{"formula": "tetragonal Ga8Zn2Cu", "sg": "P4/mmm", "xc": "r²SCAN", "electric field gradient (EFG) Vzz at copper nuclei [×10²¹ V/m²]": -0.47, "η of the EFG at Cu": 0.00, "absolute value of the nuclear quadrupole coupling constant of copper [MHz]": 2.51, "highest ν_NQR(Cu) [MHz]": 1.25, "electric field gradient (EFG) Vzz at zinc nuclei [×10²¹ V/m²]": 1.03, "η of the EFG at Zn": 0.00}
{"formula": "rhombohedral In4HgP4S", "sg": "R3m", "case": "Mg replacing In, Wyckoff position 3a (0, 0, 0.6)", "xc": "r2SCAN+rVV10 with HSE06 band edges", "transition level ε(0/-) measured from the VBM [eV]": 0.04, "transition level ε(0/-) measured down from the CBM [eV]": 1.13}
{"formula": "BaAgSeF", "sg": "P4/nmm", "case": "Br on Se's site, in the growth that favours it most", "xc": "r2SCAN with HSE06 band edges", "remark": "further charges may be stable", "defect formation energy E^f for a mid-gap Fermi level [eV]": 1.15}
{"formula": "rhombohedral Sc2AsO", "sg": "R-3m", "case": "Cl replacing O, 14.3% Cl-doped", "xc": "HSE", "near-Fermi-level density of states (DOS, window half-width ≈ 0.4 eV) [states/eV per atom]": 0.286}
{"formula": "monoclinic Ti5HfN6", "sg": "C2/m", "xc": "r²SCAN", "electric field gradient (EFG) Vzz at hafnium nuclei [×10²¹ V/m²]": -1.18, "η of the EFG at Hf": 0.03, "absolute value of the nuclear quadrupole coupling constant of hafnium [MHz]": 96.2, "highest ν_NQR(Hf) [MHz]": 20.6}
{"formula": "orthorhombic AlPt4Ni", "sg": "Cmmm", "xc": "r²SCAN", "Re(ε) at 633 nm": -12, "imaginary relative permittivity (2nk) at 633 nm": 28}
{"formula": "a-Si0.853C0.147:H (25 at.% H, density 2.160 g/cm³)", "xc": "r2SCAN+rVV10", "remark": "a learned potential made the glass; the alloy has partly unmixed; this method failed its lab check; its conductivities tend to be low", "κAF at 600 K [W/(m K)]": 0.673}
{"formula": "TiW2MoCo8", "sg": "P3m1", "xc": "GGA-PBEsol", "total magnetic moment per atom [Bohr magnetons per atom]": 0.10}
{"formula": "trigonal VTi2SSe5", "sg": "P3m1", "case": "in the unit cell of Hf2VSSe5", "xc": "PBEsol+DMFT", "largest long-lived d-shell local moment in the paramagnetic state [μ_B]": 1.269, "largest equal-time local magnetic moment of any d shell [μ_B]": 2.066, "quasiparticle mass enhancement factor m*/mb": 2.214}
{"formula": "orthorhombic SnGa3Sc4", "sg": "Pmm2", "xc": "r²SCAN", "average interband ε₂ between 800 and 2500 nm": 24}
{"formula": "hexagonal Au5Mg", "sg": "P-62m", "xc": "r²SCAN", "ρλ along the worst axis [×10⁻¹⁶ Ω m²]": 11.4}
{"formula": "tetragonal Pd3RhHf8", "sg": "P4/mmm", "xc": "r²SCAN", "hyperbolic bandwidth [eV]": 0.00, "average interband ε₂ between 800 and 2500 nm": 29}
{"formula": "Hg2AuCu", "sg": "P4/mmm", "xc": "RPA@r2SCAN", "remark": "doubtful: the cell and its end members may not have kept one structure", "alloy formation enthalpy from the Pm-3m parent compounds Au3Cu and Hg3Cu [meV per atom]": -0.791}
{"formula": "monoclinic UNa2Te2O10", "sg": "C2/m", "xc": "r²SCAN", "elastic stiffness constant C44 [GPa]": 60.3, "elastic stiffness constant C55 [GPa]": 23.0, "elastic stiffness constant C66 [GPa]": 13.2, "elastic stiffness constant C15 [GPa]": -6.1, "elastic stiffness constant C25 [GPa]": -4.1, "elastic stiffness constant C35 [GPa]": -13.5}
{"formula": "tetragonal MnKAs", "sg": "P4/nmm", "xc": "r2SCAN+rVV10", "ΔE_hull [meV per atom]": 0.0, "cohesive energy [eV atom⁻¹]": 3.17, "mass density [g/cc]": 3.86}
{"formula": "monoclinic NaSbS2O8", "sg": "C2/m", "xc": "r²SCAN", "r2SCAN Eg w/o SOC [eV]": 3.93}
{"formula": "a-Se-Ge (29 at.% Ge, balance Se)", "xc": "r2SCAN with HSE06's shift", "remark": "a learned potential made the glass", "index of refraction at 1550 nm": 2.397}
{"formula": "cubic GdLiRb2F6", "sg": "Fm-3m", "xc": "r²SCAN", "F 2p orbital occupancy per atom": 5.7, "fluorine 2p band centre (filled states only, valence band top at zero) [eV]": -1.51}
{"formula": "trigonal RhMgTeO6", "sg": "P-31c", "xc": "r²SCAN", "electric field gradient (EFG) Vzz at magnesium nuclei [×10²¹ V/m²]": -0.06, "η of the EFG at Mg": 0.03, "absolute value of the nuclear quadrupole coupling constant of magnesium [MHz]": 0.311, "highest ν_NQR(Mg) [MHz]": 0.093, "electric field gradient (EFG) Vzz at rhodium nuclei [×10²¹ V/m²]": 8.16, "η of the EFG at Rh": 0.00}
{"formula": "orthorhombic NiCoGe4", "sg": "Fmmm", "case": "Sn replacing Ge, substituted fraction x = 1/16", "xc": "r²SCAN", "near-Fermi-level density of states (DOS, window half-width ≈ 0.4 eV) [states/eV per atom]": 0.376}
{"formula": "rhombohedral NbAs", "sg": "R3m", "case": "in the unit cell of ZrAs", "xc": "HSEsol", "near-Fermi-level density of states (DOS, window half-width ≈ 0.2 eV) [states/eV per atom]": 0.802, "Fermi-surface average of vF [10⁵ m/s]": 3.563}
{"formula": "LaPt3Sn", "sg": "P4mm", "xc": "r²SCAN", "ρλ along the worst axis [×10⁻¹⁶ Ω m²]": 19.8}
{"formula": "orthorhombic Mn2CaSrO6", "sg": "Cmmm", "xc": "r2SCAN+U", "computed Eg [eV]": 0.97}
{"formula": "Zr5Sb3S", "sg": "P63/mcm", "case": "dilute Mn solute", "xc": "r²SCAN", "remark": "it replaces Zr", "enthalpy of dissolution per solute atom at saturation [eV]": 0.55, "ΔV [Å³ per solute atom]": -3.6, "magnetic moment m of the solute [μ_B]": 4.0}
{"formula": "orthorhombic GaBNP", "sg": "Pmc2_1", "xc": "DFT-LDA", "computed Eg [eV]": 0.38}
{"formula": "cubic Na3SeO4F", "sg": "P-43m", "xc": "r²SCAN", "ΔE_hull [meV per atom]": 38, "cohesive energy [eV atom⁻¹]": 3.78, "mass density [g/cc]": 3.07}
{"formula": "trigonal MgGeTeO6", "sg": "P-31c", "case": "N replacing O", "xc": "r2SCAN with HSE06 band edges", "emission FWHM at 300 K for hole capture in charge state -1 [eV]": 0.71}
{"formula": "monoclinic Cd2Mg2S3Se", "sg": "C2", "xc": "HSE", "E_f [eV atom⁻¹]": -1.12}
{"formula": "monoclinic LiKCN2", "sg": "P2/c", "xc": "HSE", "computed smallest direct band-gap energy Eg,dir [eV]": 5.55, "computed Eg (with SOC) [eV]": 4.91}
{"formula": "LaNi2In", "sg": "Pmma", "case": "(100) surface, ending in half a plane of Ni over LaNiIn", "xc": "r²SCAN", "surface energy γ [J/m^2]": 1.20}
{"formula": "HfO2(011) [Pbca]/tetragonal CuAlS2(101) interface", "xc": "r2SCAN+rVV10", "separation work [J/m^2]": 1.90, "d_min (film–substrate) [Å]": 1.84, "interface dipole [eV]": -2.19}
{"formula": "rhombohedral SnCd2Pb2Se5", "sg": "R-3m", "case": "(100) face, 10.7-Å-thick slab", "xc": "DFT-LDA", "surface electron affinity (EA) [eV]": 4.52}